Simulation summary

- Cu2ZnSnSe4 (space group I-42m): DFT-PBE unit cell volume (Z = 2) 383.7 Å³, volume per atom 23.98 Å³
- Au2CoSn (space group Fm-3m): MACE-MPA-0 (machine-learned potential) (remark: not the ground state) conventional cell volume (Z = 4) 282.7 Å³, volume per atom 17.67 Å³
- Hf2CSe (space group R3m): PET-OMAD-S (machine-learned potential) conventional cell volume (hexagonal axes, 12 atoms) 185.7 Å³, volume per atom 15.48 Å³
- NiAl2 (space group C2/m): MACE-MPA-0 (machine-learned potential) unit-cell volume 163.5 Å³, number of formula units Z 4, volume per atom 13.62 Å³
- delta-WN: DFT-PBEsol cell volume V (Z = 1) 20.12 Å³, volume per atom 10.06 Å³
- SbFeO3 (space group R3c): CHGNet 0.3.0 (machine-learned potential) (remark: not the ground state) cell volume V (hexagonal axes, Z = 6) 386.9 Å³
- MgMnGe (space group P4/nmm): DFT (r2SCAN) cell volume V 105.2 Å³, number of atoms in the cell 6
- Zr3Fe2Au (space group P4/mmm): EAM (force field) cell volume 105.5 Å³, number of atoms in the cell 6, volume per atom 17.59 Å³
- PbLuAuSe3 (space group C2/m): rev-vdW-DF2 unit cell volume 645.1 Å³, number of formula units Z 4
- CdHg3S4 (space group P3m1): DFT-PBE volume of the conventional unit cell 213.2 Å³, number of formula units Z 1
- PdSnTe4 (space group C2/m): rVV10 conventional cell volume 360.3 Å³, number of formula units Z 2, volume per atom 30.02 Å³
- HfV3O8 (space group Pc): r2SCAN+U volume of the unit cell (Z = 2) 253.7 Å³
- C10H24P2O4 (space group C2/m): r2SCAN+D4 volume of the unit cell 750.4 Å³, number of atoms in the cell 80, volume per atom 9.380 Å³
- ScAsS (space group P3m1): DFT (r2SCAN) cell volume V 314.7 Å³, number of formula units Z 5
- Sr2Mn3As2O2 (space group I4/mmm): DFT (r2SCAN) unit cell volume (Z = 2) 318.2 Å³
- V4SiAs2 (space group I4/mcm): DFT (r2SCAN) volume of the conventional unit cell (28 atoms) 412.2 Å³
- Hf2ZrTi2N5 (space group Cm): PET-OMat-S (machine-learned potential) unit cell volume 220.9 Å³, number of atoms in the cell 20
- TaRu5Si4 (space group P4/mmm): DFT-PBEsol unit cell volume (10 atoms) 129.1 Å³
- Hf2TaNbN2 (space group P4mm): DFT-PBEsol unit cell volume 82.99 Å³, number of atoms in the cell 6
- InAu2Al (space group P4/mmm): rMS-RPBEl unit cell volume (4 atoms) 72.88 Å³, volume per atom 18.22 Å³
- ScRh2Ni (space group P4/mmm): DFT (r2SCAN) unit cell volume (Z = 1) 56.06 Å³
- MgVPO2F8 (space group Cm): PET-OMat-S+D3(BJ) (machine-learned potential) volume of the unit cell (Z = 2) 363.0 Å³
- Bi-I: SCAN conventional cell volume (hexagonal axes) 211.4 Å³, number of atoms in the cell 6, volume per atom 35.24 Å³
- NiGeS (space group Pca2_1): DFT (r2SCAN) cell volume 177.6 Å³, number of formula units Z 4
- ZnTa2N4 (space group Pmn2_1): DFT (r2SCAN) volume of the conventional unit cell (Z = 2) 163.5 Å³
- HfTa2C3 (space group P2_1/m): DFT (r2SCAN) unit-cell volume 138.2 Å³, number of atoms in the cell 12, volume per atom 11.52 Å³
- Ge2TeSe (space group Pmc2_1): r2SCAN+rVV10 unit-cell volume 202.9 Å³, number of atoms in the cell 8, volume per atom 25.36 Å³
- FeAu(CN)3 (space group P-1): DFT (r2SCAN) unit cell volume (Z = 2) 258.1 Å³, volume per atom 16.13 Å³
- LaIrIn5 (space group P4/mmm): SCAN volume of the unit cell 166.8 Å³, number of atoms in the cell 7, volume per atom 23.83 Å³
- C5H5N3O (space group P-1): HSE06+D3 unit-cell volume (28 atoms) 267.4 Å³
- ScGa2Al3N6 (space group Cm): PET-OMat-S (machine-learned potential) unit cell volume 278.9 Å³, number of formula units Z 2, volume per atom 11.62 Å³
- Li2SnP2O7 (space group P-1): DFT (r2SCAN) cell volume V (Z = 2) 301.4 Å³